Task: estimate the derived from the RPA on the spins' coupling (on r2SCAN+U's orbitals) result for perovskite CaMoO3.
Answer: EFM − E_AFM for the lowest antiparallel configuration (RPA) 81 meV per magnetic atom